Calculated properties

r²SCAN predicts that CuZnGa4 intermetallic in Pmma has a current spin polarisation (positive for majority spin) of 0.00 %, a lowest plasma frequency ω_p along any direction of 5.82 eV, an intraband plasma frequency maximised over crystal directions of 8.20 eV, a resistivity × mean free path (ρλ) of 10.8 10⁻¹⁶ Ω m², a minimum ρλ over the transport axes of 8.8 10⁻¹⁶ Ω m² and a resistivity–mean free path product along the least favorable axis of 14.6 10⁻¹⁶ Ω m².